1. Ag2HfBr2Cl4 (space group C2/m): r²SCAN+rVV10 volume of the unit cell 474.4 Å³, number of atoms in the cell 18
2. Cs2LiGaF6 (space group P-3m1, #164): r2SCAN meta-GGA volume of the unit cell (Z = 1) 169.7 Å³, volume per atom 16.97 Å³
3. Sc3CSb (space group Pm-3m): r2SCAN meta-GGA volume of the unit cell 91.90 Å³, number of formula units Z 1
4. BeTe (space group F-43m): r2SCAN meta-GGA volume of the unit cell 181.2 Å³, number of atoms in the cell 8, volume per atom 22.65 Å³
5. Sc5CS4 (space group I4/m, #87): r2SCAN meta-GGA volume of the unit cell (Z = 2) 336.6 Å³
6. magnesium (space group R-3m, #166): PET-OMAD-S (machine-learned potential) volume of the unit cell (hexagonal axes) 201.9 Å³, number of atoms in the cell 9
7. PbZnS2 (space group R3m, #160): DFT (PBEsol) volume of the unit cell (hexagonal axes, 12 atoms) 279.4 Å³, volume per atom 23.28 Å³
8. Ba2ZnReO6 (space group Fm-3m): DFT (PBE) volume of the unit cell (Z = 4) 548.2 Å³
9. NaVWI6 (space group P42/m, #84): r²SCAN+U+rVV10 volume of the unit cell (18 atoms) 629.1 Å³
10. TiVRu2N2 (space group Imm2, #44): DFT (PBEsol) volume of the unit cell (12 atoms) 131.4 Å³
11. CdPb3S2SeTe (space group I4mm, #107): PET-MAD-S 1.6 (machine-learned potential) volume of the unit cell 925.7 Å³, number of formula units Z 4
12. La2Yb2Te5 (space group Pnma, #62): r²SCAN+rVV10 volume of the unit cell (36 atoms) 1170 Å³
13. La2Cu2Ga3 (space group Cmcm): r2SCAN meta-GGA volume of the unit cell 587.2 Å³, number of atoms in the cell 28
14. V2MoSe6 (space group C2/m, #12): rVV10 volume of the unit cell (18 atoms) 378.3 Å³
15. BaRh2Al9 (space group P6/mmm, #191): r2SCAN meta-GGA volume of the unit cell (12 atoms) 229.6 Å³
16. Ba2TiSi2O8 (space group P4bm): r2SCAN meta-GGA volume of the unit cell 381.4 Å³, number of formula units Z 2, volume per atom 14.67 Å³